Calculated properties

[r2SCAN] Fe3Sb [Fm-3m]: rigidity modulus = 37.8 GPa, Young's modulus (Y) = 104 GPa, negative ratio of transverse to axial strain = 0.37, crystal density = 8.88 g/cm^3, bulk modulus B = 133 GPa, universal elastic anisotropy index = 8.2
[r2SCAN] orthorhombic FeAsP [Pmn2_1]: rigidity modulus = 145 GPa, Young's modulus (Y) = 338 GPa, negative ratio of transverse to axial strain = 0.16, crystal density = 6.50 g/cm^3, bulk modulus B = 165 GPa, universal elastic anisotropy index = 0.42
[r2SCAN+rVV10] Y2O2Se [I4/mmm]: rigidity modulus = 33 GPa, Young's modulus (Y) = 89 GPa
[r2SCAN] tetragonal Ga3Sm5 [P4/ncc]: rigidity modulus = 26.4 GPa, Young's modulus (Y) = 68.2 GPa, negative ratio of transverse to axial strain = 0.29, crystal density = 7.35 g/cm^3, bulk modulus B = 54.0 GPa, universal elastic anisotropy index = 0.60
[r2SCAN+rVV10] HfCoGa5 [P4/mmm]: rigidity modulus = 64 GPa, Young's modulus (Y) = 164 GPa
[r2SCAN+U] monoclinic NiLuO2 [C2/m]: rigidity modulus = 26 GPa, Young's modulus (Y) = 74 GPa
[r2SCAN] hexagonal Cu9Mn3Pr2P7 [P-6]: rigidity modulus = 58.9 GPa, Young's modulus (Y) = 151 GPa, negative ratio of transverse to axial strain = 0.28, crystal density = 6.68 g/cm^3, bulk modulus B = 115 GPa, universal elastic anisotropy index = 0.05
[r2SCAN] cubic RhNiHfMg [F-43m]: rigidity modulus = 31.1 GPa, Young's modulus (Y) = 87.4 GPa, negative ratio of transverse to axial strain = 0.40, crystal density = 9.84 g/cm^3, bulk modulus B = 152 GPa, universal elastic anisotropy index = 9.2
[r2SCAN+rVV10] Ca2SnS4 [Cmmm]: rigidity modulus = 31 GPa, Young's modulus (Y) = 76 GPa
[r2SCAN] tetragonal Al4Ga4Fe4Sc [I4/mmm]: rigidity modulus = 79.4 GPa, Young's modulus (Y) = 191 GPa, negative ratio of transverse to axial strain = 0.20, crystal density = 5.87 g/cm^3, bulk modulus B = 106 GPa, universal elastic anisotropy index = 0.16
[r2SCAN] trigonal IrAlBiO6 [P-31c]: rigidity modulus = 72.8 GPa, Young's modulus (Y) = 186 GPa, negative ratio of transverse to axial strain = 0.28, crystal density = 7.99 g/cm^3, bulk modulus B = 133 GPa, universal elastic anisotropy index = 0.67
[r2SCAN] trigonal RuBiSrO6 [P-31c]: rigidity modulus = 40.7 GPa, Young's modulus (Y) = 106 GPa, negative ratio of transverse to axial strain = 0.31, crystal density = 6.10 g/cm^3, bulk modulus B = 81.4 GPa, universal elastic anisotropy index = 0.97